Computed values

At the r2SCANh level, Ca2Nd2Cu3O8 (I4/mmm) shows a crystallographic density D_x of 6.26 g/cc.
According to r2SCAN+rVV10, K₂MgTe₂ (Ibam) has a shear modulus of 8 GPa and a Young's modulus of elasticity of 21 GPa.
According to r²SCAN, ScZrS₃ (P-6c2) has a NN Sc–S separation of 2.59 Å and a NN Zr–S separation of 2.60 Å.
At the r²SCAN level, Ca₃ScHf₂As₆ (C2/m) shows a bare conduction-electron plasma energy E_p of 2.73 eV, a lowest bare plasma energy over all polarisations of 2.11 eV, a lowest-energy plasmon of 16.56 eV, a fraction of incident sunlight absorbed by an opaque specimen of 61 %, a visible transmittance T_vis at a film thickness of 10 nm of 36 % and a hyperbolic window width of 0.00 eV.
At the r2SCAN+rVV10 level, monoclinic TaSe₃(001) on tetragonal NbPd₃(101) shows a work of interfacial separation of 2.27 J m-2, a shortest nearest-neighbour distance across the interface of 2.50 Å and a contact potential V_c of 2.02 eV.
According to r2SCAN+rVV10, GaGeCl (Cmcm) has a size of the Ge NMR quadrupolar coupling C_Q of 5.94 MHz, a highest zero-field quadrupole resonance frequency of the Ge nuclei of 0.988 MHz, a main component V_zz of the EFG tensor at Cl of -13.8 ×10²¹ V/m², a η_Q(Cl) of 0.85, a size of the Cl NMR quadrupolar coupling C_Q of 27.3 MHz and a highest zero-field quadrupole resonance frequency of the Cl nuclei of 15.2 MHz.
At the r²SCAN level, CaEuPd₄Tl₂ (P-6m2) shows a size of the Eu NMR quadrupolar coupling C_Q of 154 MHz, a highest zero-field quadrupole resonance frequency of the Eu nuclei of 46.1 MHz, a main component V_zz of the EFG tensor at Tl of 38.9 ×10²¹ V/m² and a η_Q(Tl) of 0.00.
According to r2SCAN+rVV10, CrTi₃Se₆S₂ (Cm) has a volumetric strain ΔV/V_0 due to filling with Mg of 8.4 %, an average Mg insertion potential vs. Mg metal of 1.36 V, an average binding energy per Mg atom in the voids of 2.73 eV, an energy of the Mg-filled structure relative to competing phases of 25 meV per atom, a theoretical specific capacity for magnesium insertion of 71 mAh/g and a magnesium uptake in atoms per formula unit of 1.
According to r²SCAN, Ba₈Sr₂Au (C2/m) has an average QTAIM charge of Ba of 0.33 e, an average QTAIM charge of Sr of -0.32 e and an average QTAIM charge of Au of -1.71 e.
According to r²SCAN, Fe₃Co₃Si₂ (Pmmm) has a single-crystal elastic constant C44 of 162 GPa, a single-crystal elastic constant C55 of 166 GPa and a single-crystal elastic constant C66 of 84.6 GPa.
At the r²SCAN level, ordered In₀.₇₅Ga₀.₂₅N (Cm) shows a B_0 of 150 GPa.
According to r2SCAN+rVV10, KEu2I5 (P21/c) (remark: without LO-TO splitting) has a top zone-centre optical mode of 119 1/cm.
According to r²SCAN, TiPt2Zn (I4/mmm) has an ω_p of 2.36 eV, a √⟨v_F²⟩ of 4.89 ×10⁵ m/s, a resistivity–mean free path product (ρλ) of 45.2 ×10⁻¹⁶ Ω m², a lowest Drude plasma frequency of 2.04 eV, a largest principal plasma frequency of 2.91 eV and a figure of merit ρλ along the optimal transport axis of 31.2 ×10⁻¹⁶ Ω m².
At the r²SCAN level, La₂ZnPdO₆ (P2₁/c) shows a size of the Zn NMR quadrupolar coupling C_Q of 1.21 MHz and a highest zero-field quadrupole resonance frequency of the Zn nuclei of 0.359 MHz.
At the r2SCAN+U level, Mg₃Cr₄(PO₄)₆ (P-1) shows a single-crystal elastic constant C44 of 90.4 GPa, a single-crystal elastic constant C55 of 65.1 GPa, a single-crystal elastic constant C66 of 64.2 GPa, a single-crystal elastic constant C14 of -12.7 GPa, a single-crystal elastic constant C15 of -14.3 GPa and a single-crystal elastic constant C16 of 1.8 GPa.
At the r2SCAN+rVV10 level, Ba5Cd2Sb4O2 (C2/m) shows a single-crystal elastic constant C44 of 37.0 GPa, a single-crystal elastic constant C55 of 19.6 GPa, a single-crystal elastic constant C66 of 34.2 GPa, a single-crystal elastic constant C15 of -2.7 GPa, a single-crystal elastic constant C25 of 6.8 GPa and a single-crystal elastic constant C35 of -6.9 GPa.